First-principles data

- orthorhombic Sc3GeTe2 (#70): r²SCAN total spin moment per formula unit 0.00 μB
- TlCuNiO2 (Pnma): r²SCAN (remark: another spin order may be lower) net magnetic moment 2.0 μB/formula unit
- tetragonal CrMnPt6 (#123): LDA (remark: other calculations of this phase find no net moment) net magnetic moment per formula unit 6.57 μB
- VRu2B (P21/c): r²SCAN (remark: the magnetic order is undecided) total magnetic moment per formula unit 0.00 μB
- rhombohedral RbLaSe2 (#166): r²SCAN total magnetic moment per formula unit 0.00 μB
- trigonal AuSbTe (#156): r2SCAN+rVV10 magnetic moment 0.00 μB per formula unit
- BaCaB4O8 (C2): r²SCAN magnetic moment 0.00 μB/formula unit
- rhombohedral GaAl3O6 (#146): HSE06 total magnetic moment 0.00 μB per formula unit
- hexagonal LiCaP (#194): r²SCAN total magnetic moment 0.00 μB/formula unit
- CsMnOsO6 (P312): r²SCAN (remark: another spin order may be lower) magnetic moment 4.00 μB/formula unit
- rhombohedral InTaF6 (#148): r2SCAN+U magnetic moment 0.00 μB/formula unit
- ZnNi2O4 (Fd-3m): PBEsol total magnetic moment 1.99 μB per formula unit
- Sr8Ca7PdO16 (P-1): r²SCAN total magnetic moment 0.00 μB/formula unit
- VSBr (I-4m2): r²SCAN (remark: the magnetic order is undecided) total spin moment 0.00 μB per formula unit
- hexagonal Sr3Ca2Pb3 (#193): r²SCAN (remark: the magnetic order is undecided) net magnetic moment 1.03 μB per formula unit
- cubic Al3Se4 (#215): r2SCAN+rVV10 total spin moment per formula unit 0.00 μB
- orthorhombic Mg2TcO4 (#74): HSE06 net magnetic moment 0.00 μB/formula unit
- orthorhombic VTi2NbO8 (#35): SCAN (remark: another spin order may be lower) net moment 2.00 μB per formula unit
- monoclinic Mn9Fe2N8 (#12): r²SCAN net moment per formula unit 0.00 μB
- rhombohedral ZnBe4Te5 (#160): r2SCAN+rVV10 magnetic moment per formula unit 0.00 μB
- Ba4Cd3O4S3 (R3m): r²SCAN magnetic moment 0.00 μB per formula unit
- tetragonal Li3NpO4 (#139): r2SCAN+U net moment 0.00 μB per formula unit
- triclinic K2Cu(SeO4)2 (#2): r²SCAN total magnetic moment 1.00 μB/formula unit
- cubic CuInCr4Se8 (#216): r²SCAN magnetic moment 12.00 μB/formula unit
- AcCuTeO6 (P312): r²SCAN (remark: other calculations of this phase find no net moment) magnetic moment 2.00 μB per formula unit
- TlMnCrCl6 (F-43m): r²SCAN net moment 8.00 μB/formula unit
- tetragonal Co3Pt (#139): PBEsol total spin moment 5.52 μB per formula unit
- trigonal AlHf7N8 (#156): r²SCAN magnetic moment 0.00 μB per formula unit
- orthorhombic Mn2SnTe4 (#65): PBEsol+SOC (remark: not the ground state) net magnetic moment per formula unit 0.00 μB
- Na2CuFe3O8 (C2/m): r²SCAN (remark: the magnetic order is undecided) magnetic moment per formula unit 0.00 μB
- TlAlSi3P4 (Cm): r2SCAN+rVV10 net magnetic moment 0.00 μB/formula unit
- cubic KSrNi2H6 (#225): r²SCAN net moment per formula unit 0.00 μB